hexagonal MgBe3GeB3P3O18 [P-6c2]
functional: HSE06
net magnetization: 0.00 Bohr magnetons per atom

monoclinic violet tungsten oxide [P2/m]
functional: vdW-DF2
net magnetization: 0.00 Bohr magnetons per atom

monoclinic Ca4Tc5O20 (calcium technetium oxide) [C2/c]
functional: r2SCAN
remark: the magnetic order is undecided
net magnetization: 0.10 Bohr magnetons per atom

cubic Dy-Tl compound DyTl [Pm-3m]
functional: r2SCAN
remark: 4f moments left out
net magnetization: 0.00 Bohr magnetons per atom